Computed values

formula; space group; system; theory; result
trigonal B2K3Nb3O12; P31m, trigonal; -; r²SCAN; mean electron mass 0.78 electron masses
tetragonal CaInMg; P4/nmm, tetragonal; (100) surface plane, 4.4 Å thin film; LDA; work function 3.4 eV